Na3SbS4 (I-43m), holes by HSE06 + spin-orbit coupling => thermoelectric power (TEP) at 600 K with doping of 1e+18 per cubic centimetre 714 μV/K, thermoelectric power (TEP) at 600 K with doping of 1e+19 per cubic centimetre 516 μV/K, thermoelectric power (TEP) at 600 K with doping of 1e+20 per cubic centimetre 321 μV/K, thermoelectric power (TEP) at 600 K with doping of 1e+21 per cubic centimetre 144 μV/K
tetragonal Ag2Ga2Bi (No. 139) by r2SCAN => density of states at the Fermi energy including spin-orbit interaction 0.39 per eV per atom
trigonal Cd2HgZn3S6 (No. 156) by Stillinger-Weber (force field) => lowest zone-centre optic mode frequency (negative when imaginary) 34.68 cm⁻¹
orthorhombic W2Re (No. 65) by r2SCAN => lowest zone-centre optic mode frequency (negative when imaginary) 90.46 cm⁻¹